| crystal | symmetry | functional | remark | result |
|---|---|---|---|---|
| In4AlN5 | R3m | AM05 | - | cell volume (hexagonal axes) 434.7 Å³; number of formula units Z 3 |
| SrCaCu2F8 | I-4 | r²SCAN+U | - | cell volume (24 atoms) 325.7 Å³ |
| Sr4AuIn | Pnma | r2SCAN | - | cell volume 907.7 Å³; number of formula units Z 4; volume per atom 37.82 Å³ |
| tetragonal FeTe | - | r²SCAN+D4 | - | cell volume (Z = 2) 102.2 Å³ |
| ScGeSe3 | R-3 | PET-OMAD-S+D3(BJ) (machine-learned potential) | - | cell volume (hexagonal axes) 674.3 Å³; number of atoms in the cell 30 |
| InAlSe2 | Cm | PET-OMAD-S+D3(BJ) (machine-learned potential) | doubtful: it relaxed to a cell whose proportions differ from the given one's by over 8% | cell volume 380.2 Å³; number of atoms in the cell 16 |
| SrSi2 | R-3m | PET-OMat-S (machine-learned potential) | - | cell volume (hexagonal axes) 438.2 Å³; number of atoms in the cell 18; volume per atom 24.34 Å³ |
| CsRbSnI6 | F-43m | PBEsol | - | cell volume (36 atoms) 1519 Å³; volume per atom 42.21 Å³ |